Computed values

Formula & Symmetry & Case & Method & Remark & Result \\
\hline
hexagonal cadmium(II) telluride & - & Y incorporated on the Cd sublattice (YCd) & DD-RSH-CAM & - & transition level above valence band (+1/0) 2.01 eV; transition level below conduction band (+1/0) 0.01 eV \\
Fm-3m Ag(100) on P63mc InN(10-10), fit 2 & - & - & r2SCAN+rVV10 & this method failed a lab check: work of separation & work of separation 1.69 J/m² \\
Hg$_{3}$OCl$_{2}$ & P$\bar{1}$ & - & r2SCAN+rVV10 & - & nearest neighbours (Hg–O) 2.00 Å; nearest neighbours (Hg–Cl) 2.30 Å \\
TaNbWMo & P4$_{2}$22 & - & HSE12s & - & density of states within about 0.4 eV of the Fermi level 0.664 states/eV per atom \\